{"formula": "Ag2HgGeTe3S", "sg": "Cm", "xc": "r²SCAN + spin-orbit coupling", "remark": "The undoped crystal's own electrons and holes change the coefficient by 10 μV/K or more up to 10¹⁹ per cm³ at 600 K and up to 10²⁰ at 900 K, and the second set's often at heavier doping and lower temperature too. Those values, of which some even have their sign reversed, hang on the gap, and on giving electrons and holes the same relaxation time. r2SCAN usually makes a gap too narrow. HSE06 gives these bands a gap of 0.62 eV", "intrinsic σ/τ at room temperature [×10¹⁸ per Ω m s]": 0.0048, "intrinsic σ/τ at 600 K [×10¹⁸ per Ω m s]": 0.22, "intrinsic σ/τ at 900 K [×10¹⁸ per Ω m s]": 1.2}
{"formula": "Ba4YCuW2O12", "sg": "P4/mmm", "xc": "HSE06 + spin-orbit coupling", "intrinsic σ/τ at 900 K [×10¹⁸ per Ω m s]": 0.0035}
{"formula": "Zr₂TiPd₄As₄", "sg": "No. 6", "xc": "r²SCAN + spin-orbit coupling", "remark": "The undoped crystal's own electrons and holes change the coefficient by 10 μV/K or more up to 10²⁰ per cm³ at 300 K, up to 10²¹ at 600 K and up to 10²¹ at 900 K, and the second set's often at heavier doping and lower temperature too. Those values, of which some even have their sign reversed, hang on the overlap, and on giving electrons and holes the same relaxation time. r2SCAN can close a real gap. HSE06 gives these bands no gap", "largest principal value of the undoped σ/τ tensor at room temperature [×10¹⁸ per Ω m s]": 33, "largest principal value of the undoped σ/τ tensor at 600 K [×10¹⁸ per Ω m s]": 35, "largest principal value of the undoped σ/τ tensor at 900 K [×10¹⁸ per Ω m s]": 37, "second-largest eigenvalue of the σ/τ tensor at zero doping and 300 K [×10¹⁸ per Ω m s]": 22, "second-largest eigenvalue of the σ/τ tensor at zero doping and 600 K [×10¹⁸ per Ω m s]": 25, "second-largest eigenvalue of the σ/τ tensor at zero doping and 900 K [×10¹⁸ per Ω m s]": 30}
{"formula": "CaCuScTe3", "sg": "P21/m", "xc": "HSE06 + spin-orbit coupling", "intrinsic σ/τ at 600 K [×10¹⁸ per Ω m s]": 0.0057, "intrinsic σ/τ at 900 K [×10¹⁸ per Ω m s]": 0.096}